Calculated properties

According to r2SCAN + spin-orbit coupling, electrons in MgHfWO6 in P42nm has a S (900 K, doping 1e+18 cm⁻³) of -794 μV/K, a S (900 K, doping 1e+19 cm⁻³) of -596 μV/K, a S (900 K, doping 1e+20 cm⁻³) of -397 μV/K and a S (900 K, doping 1e+21 cm⁻³) of -200 μV/K. At the r2SCAN + spin-orbit coupling level, n-type carriers in barium magnesium disilicate (Ba₂MgSi₂O₇) in #113 shows a S (900 K, doping 1e+18 cm⁻³) of -545 μV/K, a S (900 K, doping 1e+19 cm⁻³) of -348 μV/K and a S (900 K, doping 1e+20 cm⁻³) of -166 μV/K.